Calculated properties

Compound  Space group  Method  Volume [Å³ per atom]
tetragonal CaGeSn2  P4/mmm  r2SCAN  24.4